DFT results

Crystal & Symmetry & Theory & Mean electron mass [m_e] \\
\hline
orthorhombic ordered Zn$_{0.75}$Hg$_{0.25}$Se$_{0.5}$Te$_{0.5}$ & Amm2 & DFT (PBEsol) & 0.04 \\
monoclinic CaN$_{6}$ & P2$_{1}$/m & DFT (r2SCAN) & 1.38 \\
Ag2HgI3Br & Cm & r²SCAN+rVV10 & 0.28 \\
ScAlSe2O6F2 & Pm & optB88-vdW & 1.65 \\
rhombohedral AuPb$_{2}$O$_{2}$I & R$\bar{3}$m & LAK & 0.49 \\
hexagonal V$_{3}$Ag$_{2}$PoS$_{6}$ & P$\bar{6}$2m & DFT (r2SCAN) & 1.10 \\
triclinic PbPF$_{6}$Br & P1 & DFT (r2SCAN) & 1.20 \\
cubic TlIrTiMg & F$\bar{4}$3m & DFT-LDA & 2.08 \\
hexagonal cesium nickel bromide (CsNiBr$_{3}$) & P6$_{3}$/mmc & r²SCAN+U+rVV10 & 7.50 \\
monoclinic Rb$_{6}$Br$_{2}$Cl$_{3}$F & C2/m & r²SCAN+rVV10 & 0.44 \\
triclinic VYSe$_{2}$S$_{2}$ & P$\bar{1}$ & r²SCAN+rVV10 & 2.30 \\
triclinic Hf$_{2}$ON$_{2}$ & P1 & DFT (r2SCAN) & 0.72 \\